First-principles data

Compound, Symmetry, Functional, Result
rhombohedral SnScNi₂O₆, R3, r²SCAN+U, avg. Bader charge (Ni) 1.38 e; avg. Bader charge (Sc) 2.13 e; avg. Bader charge (Sn) 2.55 e; avg. Bader charge (O) -1.24 e
orthorhombic In₄PdYb, Cmcm, r²SCAN, avg. Bader charge (Yb) 1.37 e; avg. Bader charge (Pd) -1.05 e; avg. Bader charge (In) -0.08 e
TiNbSn, Cmcm, r²SCAN, avg. Bader charge (Ti) 0.96 e; avg. Bader charge (Nb) 0.13 e; avg. Bader charge (Sn) -1.09 e
tetragonal MnCs₃Cl₅, I4/mcm, r²SCAN+U+rVV10, avg. Bader charge (Cs) 0.86 e; avg. Bader charge (Mn) 1.38 e; avg. Bader charge (Cl) -0.80 e